First-principles data

Al3BN4 (#8)
functional: derived from diffusion Monte Carlo on cohesion (with LDA's fixed nodes) and from the RPA on formation and cohesion (on r2SCAN's orbitals)
cohesive energy missed by the RPA: 0.26 eV per atom

rock-salt BaS
functional: derived from diffusion Monte Carlo on cohesion (with LDA's fixed nodes) and from the RPA on formation and cohesion (on r2SCAN's orbitals)
cohesive energy missed by the RPA: 0.12 eV per atom

Al2CO (#33)
functional: derived from diffusion Monte Carlo on cohesion (with LDA's fixed nodes) and from the RPA on formation and cohesion (on r2SCAN's orbitals)
cohesive energy missed by the RPA: 0.32 eV per atom